DFT results

| formula | space group | theory | refractive index in the long-wavelength limit | optical dielectric constant | n(589 nm) | long-wavelength birefringence | optical birefringence at 589 nm | absorption threshold for vertical transitions at α = 1 μm⁻¹ [eV] |
|---|---|---|---|---|---|---|---|---|
| SrCa2PbSe4 | P2/m | r2SCAN shifted to the HSE06 gap+SOC | 2.56 | 6.58 | 2.82 | 0.042 | 0.068 | 2.55 |